First-principles data

IrMo₄Al₅ intermetallic [P4/mmm, no. 123] / DFT-r2SCAN / conventional cell volume (10 atoms): 149.5 Å³
Sr2LuBiO6 [C2/m] / DFT-r2SCAN / volume of the unit cell (20 atoms): 293.4 Å³
Mo₃Rh₂Co intermetallic [P-6m2, no. 187] / DFT-r2SCAN / unit cell volume: 84.57 Å³ / number of formula units Z: 1
VSe (vanadium selenide) [P-6m2, no. 187] / DFT-PBEsol / volume of the unit cell (2 atoms): 29.98 Å³